orthorhombic CuHgSeBr in Pmma, orthorhombic, fluorine replacing selenium | HSE06 | ε(-/+) − Ev 0.70 eV | Ec − ε(-/+) 1.12 eV